First-principles data

Q: What does r2SCAN give for the tantalum aluminum carbide Ta3Al3C5 (space group P6_3/mmc)?
A: The cell volume (Z = 2) is 244.3 Å³.